First-principles data

crystal; space group; case; theory; remark; result; observed
orthorhombic P(010) covered by tetragonal CuBSe₂(101); -; -; r2SCAN+rVV10; -; "ideal work of separation (W_sep) 0.54 J/m2; shortest nearest-neighbour distance across the interface 2.23 Å; interface dipole barrier 0.38 eV"; -
orthorhombic Sc₃AsS₂; Immm; -; DFT-LDA; doubtful: it includes the strain energy of another functional's geometry; formation enthalpy -2.00 eV per atom; -
monoclinic C₁₈H₁₄O₄S₃; P2₁; -; HSE; -; "calculated minimum direct band gap 3.44 eV; calculated E_g^SOC 3.44 eV"; -
orthorhombic SrCaPtZn; Amm2; -; r²SCAN; -; g(E_F) 0.56 per eV per atom; -
orthorhombic MgFeGeO₄; Imma; T = 600 K; r2SCAN+U; -; "median phonon mean free path for heat conduction 35 nm; median group velocity of heat-carrying phonons 4.0 km s⁻¹; median lifetime of heat-carrying phonons 7.2 ps"; -
monoclinic InTaO₄(110) covered by cubic Pt(111); -; -; r2SCAN+rVV10; this method failed a lab check: work of separation; ideal work of separation (W_sep) 1.40 J/m2; -
monoclinic Bi₃O₄Cl; C2/c; -; HSE; -; calculated electronic band gap 3.61 eV; band gap = 2.79 eV (powder, indirect)
orthorhombic Rh₂TaSi; Cmcm; -; r²SCAN; -; "total DOS at the Fermi energy calculated with SOC 0.36 per eV per atom; binding energy per atom relative to free atoms (SOC included) 6.44 eV per atom"; -
(101̄2)-oriented hexagonal La₅Si₃ surface; P6₃/mcm; -; r²SCAN; -; E_surf 0.81 J/m2; -
orthorhombic YBiSiO₅; Pbca; -; r²SCAN; -; "elastic stiffness constant C11 198 GPa; elastic stiffness constant C12 75.5 GPa; elastic stiffness constant C13 79.4 GPa; elastic stiffness constant C22 187 GPa; elastic stiffness constant C23 96.6 GPa; elastic stiffness constant C33 181 GPa"; -
tetragonal ordered BaIn₃.₅Ga₀.₅; P4̄m2; -; r²SCAN; -; "lightness (L*) 82; a* coordinate in CIELAB color space 1; b* coordinate in CIELAB colour space -4; colour coordinate C* (CIELAB) 4"; -
tetragonal GdAcV₂O₈; I4̄m2; -; r²SCAN; -; "occupation n_5f per Ac atom 0.4; actinium 5f band centre (filled states only, valence band top at zero) -1.73 eV; occupation n_3d per V atom 2.9; vanadium 3d band centre (filled states only, valence band top at zero) -2.88 eV; occupation n_2p per O atom 4.8; oxygen 2p band centre (filled states only, valence band top at zero) -1.84 eV"; -
tetragonal CoSi₄; I4/mmm; -; HSE; -; N(E) within ~0.4 eV of E_F 0.187 states/eV per atom; -
Sr2CaZn2P4; C2/m; -; r²SCAN; -; "calculated density 3.947 g/cm3; nearest-neighbor distance averaged over all atoms 2.605 Å; cell length a 15.48 Å; lattice parameter b 4.202 Å; unit-cell parameter c 6.556 Å; β angle of the conventional unit cell 111.9 degrees"; -
orthorhombic CaGe; Cmcm; at the lattice parameters of CaSn; DFT-LDA; -; "N(E) within ~0.2 eV of E_F 0.444 states/eV per atom; average Fermi velocity 4.693 10⁵ m/s"; -
cubic TiTaCr₄; F4̄3m; (110) plane strained biaxially by +2%, remaining dimensions unchanged; MACE-MPA-0 (machine-learned potential); without LO-TO splitting; maximum zone-center phonon frequency (no LO-TO splitting) 280 1/cm; -
BiSeI; P21/m; -; r2SCAN+rVV10; -; "electron effective mass along b 0.19 m_0; m_e* (8° from [100]) 0.22 m_0; electron effective mass at 8° from the normal to the ab plane 1.1 m_0"; -
tetragonal Ru₄Si₃; I4/mmm; -; r²SCAN; -; "shear modulus 129 GPa; elastic modulus (E) 336 GPa"; -
tetragonal In₃SbSe₂; I4/mmm; -; r2SCAN+rVV10; -; "nearest-neighbour bond length d(In–Se) 2.78 Å; nearest-neighbour bond length d(In–Sb) 2.96 Å"; -
orthorhombic ScMgZnSn; Pmmm; -; r²SCAN; -; average volume per atom 19.8 A^3/atom; -
AgZn2Ga; Imm2; -; r²SCAN; -; "V_zz at the Ga nucleus 2.11 ×10²¹ V/m²; η_Q(Ga) 0.54; Ga NQCC (absolute value) 8.74 MHz; highest nuclear quadrupole resonance frequency of gallium 4.57 MHz"; -
orthorhombic CrIr₄Ru; Amm2; -; MACE-MPA-0 (machine-learned potential); -; "transverse elastic wave velocity in the polycrystal 3.225 km s⁻¹; θ_D from the mean sound velocity 444.0 K"; -
monoclinic Fe₃Rh₂TeSe₁₂; P2/m; -; r²SCAN; -; total magnetic moment per atom 0.00 μ_B/atom; -
orthorhombic CuPS; Pnma; -; r²SCAN; -; "shear modulus 43.8 GPa; elastic modulus (E) 113 GPa; Poisson's coefficient ν 0.29; calculated density 4.05 g/cm3; bulk modulus under hydrostatic loading 87.4 GPa; universal elastic anisotropy index 0.94"; -